Calculated properties

Q: What does HSE06 give for a scandium-on-silicon substitution (Sc_Si) in Si3N4 glass (average over sites) (remark: this method missed its lab check in oxides; a learned potential made the glass; only 1 of 6 sites gave a value)?
A: The E_t − E_V, vertical transition -1 → 0 is 0.63 eV and the -1 → 0 charge transition level below the conduction band bottom, atoms fixed in the relaxed structure of charge state -1 is 3.85 eV.

Task: estimate the HSE06 result for interstitial Ni in amorphous Ta2O5 (mean over sites) (remark: this method missed its lab check; a learned potential made the glass; only 2 of 6 sites gave a value).
Answer: E_t − E_V, vertical transition +2 → +3 -0.04 eV and +2 → +3 charge transition level below the conduction band bottom, atoms fixed in the relaxed structure of charge state +2 5.01 eV

Task: estimate the HSE06 result for a niobium-on-zirconium substitution (Nb_Zr) in ZrO2 glass (average over sites) (remark: this method missed its lab check; a learned potential made the glass; only 1 of 6 sites gave a value).
Answer: E_t − E_V, vertical transition 0 → -1 4.90 eV and 0 → -1 charge transition level below the conduction band bottom, atoms fixed in the relaxed structure of charge state 0 0.34 eV

Task: estimate the HSE06 result for Ge on Si's site in amorphous Si4O5N2 (mean over sites) (remark: this method missed its lab check in oxides; a learned potential made the glass; HSE06 spreads holes too much in silica).
Answer: E_t − E_V, vertical transition -1 → 0 2.12 eV, -1 → 0 charge transition level below the conduction band bottom, atoms fixed in the relaxed structure of charge state -1 3.37 eV, E_t − E_V, vertical transition -2 → -1 2.41 eV and -2 → -1 charge transition level below the conduction band bottom, atoms fixed in the relaxed structure of charge state -2 3.12 eV